DFT results

Q: What does rev-vdW-DF2 give for Hf$_2$ZrSnSe$_4$S$_4$ (space group C2/m) (remark: doubtful: it includes the strain energy of another functional's geometry)?
A: The mixing enthalpy with respect to C2/m Hf$_2$ZrSnSe$_8$ and C2/m Hf$_2$ZrSnS$_8$ is 9.147 meV per atom.